With DFT (PBEsol), we obtain for BaTl4Sb2 (space group C2/m) a volume of the unit cell of 445.2 Å³, a number of formula units Z of 2 and a volume per atom of 31.80 Å³. Calculations on the lead mercury selenide PbHgSe2 (space group #38) with r2SCAN+rVV10 yield a volume of the unit cell (8 atoms) of 210.4 Å³ and a volume per atom of 26.30 Å³. Calculations on La2Zn2PSbO2 (space group #99) with DFT (PBEsol) yield a volume of the unit cell (Z = 1) of 152.1 Å³. With optB88-vdW, we obtain for BeAlSiO4(OH) (space group P21/c) a volume of the unit cell (Z = 4) of 317.5 Å³. With DFT (PBEsol), we obtain for Mg4STe3 (space group Cm) (remark: doubtful: two programs disagree under PBEsol) a volume of the unit cell of 484.4 Å³, a number of formula units Z of 2 and a volume per atom of 30.27 Å³. Calculations on the nickel iron vanadium oxide NiFeV4O12 (space group #2) with r2SCAN meta-GGA yield a volume of the unit cell of 200.5 Å³ and a number of formula units Z of 1. With DFT (PBEsol), we obtain for HfZrGe2S8 (space group P2) (remark: doubtful: it relaxed to a cell whose proportions differ from the given one's by over 8%) a volume of the unit cell of 277.9 Å³, a number of formula units Z of 1 and a volume per atom of 23.16 Å³. With r2SCAN meta-GGA, we obtain for ZnSO4·7H2O (space group P212121) a volume of the unit cell (108 atoms) of 949.3 Å³. With r2SCAN meta-GGA, we obtain for Cu2ZnSiSe4 (space group P-42m) a volume of the unit cell (Z = 1) of 168.9 Å³. Calculations on C8H10Cl2N6Zn (space group #15) with r2SCAN+rVV10 yield a volume of the unit cell (108 atoms) of 1175 Å³. Calculations on the lithium vanadium fluoride Li2VF6 (space group #136) with r2SCAN+U yield a volume of the unit cell (Z = 2) of 185.9 Å³. With DFT-LDA, we obtain for bismuth(III) sulfide (space group #15) a volume of the unit cell of 535.4 Å³ and a number of atoms in the cell of 20. With HSE12s, we obtain for TaMoSi3C5 (space group #160) a volume of the unit cell (hexagonal axes) of 344.5 Å³ and a number of atoms in the cell of 30. Calculations on AuCuSn2 intermetallic (space group #164) with DFT (PBE) yield a volume of the unit cell (4 atoms) of 85.74 Å³. With HSE06 hybrid DFT, we obtain for K2SiP2 (space group Ibam) a volume of the unit cell (20 atoms) of 546.0 Å³. With r2SCAN meta-GGA, we obtain for ZrTi2Ag intermetallic (space group #123) a volume of the unit cell (4 atoms) of 74.61 Å³. Calculations on PbGeSi6 (space group #38) with DFT (PBEsol) yield a volume of the unit cell (Z = 2) of 357.0 Å³. Calculations on Hf4TiCr (space group Amm2) with r2SCAN meta-GGA yield a volume of the unit cell of 235.2 Å³ and a number of atoms in the cell of 12. Calculations on B2Al3N3P2 (space group #160) with MS0 yield a volume of the unit cell (hexagonal axes, Z = 3) of 340.9 Å³ and a volume per atom of 11.36 Å³. Calculations on the gallium vanadium oxide Ga4V2O9 (space group #165) with r2SCAN meta-GGA yield a volume of the unit cell of 294.9 Å³, a number of atoms in the cell of 30 and a volume per atom of 9.830 Å³. Calculations on Al4As3P (space group #156) with GFN1-xTB (tight binding) yield a volume of the unit cell of 172.3 Å³ and a number of atoms in the cell of 8. With r2SCAN meta-GGA, we obtain for the lutetium copper magnesium sulfide LuCuMg3S5 (space group #44) a volume of the unit cell of 367.2 Å³ and a number of atoms in the cell of 20. Calculations on dinickel boride (space group #140) with DFT (PBEsol) yield a volume of the unit cell of 101.9 Å³, a number of atoms in the cell of 12 and a volume per atom of 8.489 Å³. With DFT (PBE), we obtain for Li4Cl3Br (space group #166) a volume of the unit cell (hexagonal axes) of 431.3 Å³, a number of formula units Z of 3 and a volume per atom of 17.97 Å³. Calculations on In3N2Sb (space group #157) with PET-OMAD-S (machine-learned potential) yield a volume of the unit cell of 247.7 Å³, a number of atoms in the cell of 12 and a volume per atom of 20.64 Å³. With r2SCAN meta-GGA, we obtain for the calcium palladium copper phosphide Ca2PdCuP2 (space group #187) a volume of the unit cell of 115.4 Å³ and a number of formula units Z of 1. With HSE06+D3(BJ), we obtain for C16H6Cl2N4 (space group #14) a volume of the unit cell (Z = 2) of 640.6 Å³. With DFT (PBE), we obtain for Rb5Ag3 (space group P3m1) a volume of the unit cell of 474.3 Å³ and a number of atoms in the cell of 8. With r2SCAN+D3(BJ), we obtain for Hf3TeS2H3Br3 (space group #8) a volume of the unit cell (Z = 2) of 459.4 Å³. Calculations on VRhPd2 intermetallic (space group #59) with r2SCAN meta-GGA yield a volume of the unit cell (8 atoms) of 112.4 Å³ and a volume per atom of 14.05 Å³. With r2SCAN meta-GGA, we obtain for Co2Cu5Ni (space group P2/m) a volume of the unit cell of 89.51 Å³, a number of atoms in the cell of 8 and a volume per atom of 11.19 Å³. With PET-OMat-S (machine-learned potential), we obtain for the lead cadmium telluride Pb2CdTe3 (space group #164) a volume of the unit cell of 199.0 Å³ and a number of atoms in the cell of 6.